[DD-RSH-CAM] WSb2O6 (P-1), Sb_i center: E(5+/3+) - E_VBM = 1.37 eV, E_CBM - E(5+/3+) = 1.60 eV
[HSE] ferroelectric LiTaO3, P_i center: E(5+/3+) - E_VBM = 2.85 eV, E_CBM - E(5+/3+) = 2.55 eV
[r2SCAN with HSE06 band edges] corundum (Al2O3), Ga_Al center: E(0/2−) - E_VBM = 7.60 eV, E_CBM - E(0/2−) = 0.49 eV
[DD-RSH-CAM] cubic CsK2Sb, Te_Sb center (remark: further charges may be stable): E(+/0) - E_VBM = 2.11 eV, E_CBM - E(+/0) = 0.01 eV
[r2SCAN with HSE06 band edges] α-FeP4, V_P center, site 4e at 0.35 0.11 0.15 (remark: further charges may be stable): E(+/0) - E_VBM = 0.89 eV, E_CBM - E(+/0) = 1.15 eV, E(0/−) - E_VBM = 1.14 eV, E_CBM - E(0/−) = 0.91 eV, E(−/2−) - E_VBM = 1.69 eV, E_CBM - E(−/2−) = 0.35 eV
[r2SCAN with HSE06 band edges] HoAsO4 (I4_1/amd), Ce_Ho center (remark: 4f levels left out): E(+/0) - E_VBM = 3.22 eV, E_CBM - E(+/0) = 2.85 eV, E(0/2−) - E_VBM = 5.40 eV, E_CBM - E(0/2−) = 0.67 eV, E(2−/3−) - E_VBM = 5.99 eV, E_CBM - E(2−/3−) = 0.08 eV
[DD-RSH-CAM] ordered Mg0.25Cd0.75Se (P-43m), H_i center: E(+/−) - E_VBM = 2.20 eV, E_CBM - E(+/−) = 0.43 eV
[r2SCAN with HSE06 band edges] Mg6SeS5 (C2/m), interstitial Mg (remark: further charges may be stable): E(2+/+) - E_VBM = 2.98 eV, E_CBM - E(2+/+) = 0.55 eV
[HSE] K2AgSb (Cmcm), C on Sb's site: E(+/0) - E_VBM = 0.57 eV, E_CBM - E(+/0) = 1.12 eV, E(0/−) - E_VBM = 1.45 eV, E_CBM - E(0/−) = 0.25 eV
[r2SCAN with HSE06 band edges] CaY2S4 (Pnma), Cl_S center, site 4c at 0.03 0.25 0.88 (remark: further charges may be stable): E(+/0) - E_VBM = 2.43 eV, E_CBM - E(+/0) = 0.03 eV
[HSE] Ca6Bi2AsP (P2_1/c), Bi_As center (remark: further charges may be stable): E(2+/0) - E_VBM = 0.06 eV, E_CBM - E(2+/0) = 1.31 eV
[HSE] Mg2ZnTe3 (Cc), Te vacancy, site 4a at 0.38 0.08 0.14: E(2+/0) - E_VBM = 1.49 eV, E_CBM - E(2+/0) = 1.44 eV, E(0/2−) - E_VBM = 2.30 eV, E_CBM - E(0/2−) = 0.63 eV